{"compound": "Na₃ErI₆", "space_group": "C2, monoclinic", "method": "r²SCAN+rVV10", "unit cell volume (Z = 2) [Å³]": 741.8, "volume per atom [Å³]": 37.09}